Calculated properties

G₀W₀@r2SCAN gives La2MgMnO6 [R-3, No. 148] (start: r²SCAN) a G0W0 quasiparticle band gap (r2SCAN starting point) of 4.34 eV, a minimum spin-conserving direct band gap (r2SCAN+G0W0) of 4.39 eV, a CBM spin splitting (G0W0, r²SCAN starting point) of 0.00 eV and an exchange splitting of the valence band maximum from G₀W₀ on top of r²SCAN of 0.00 eV.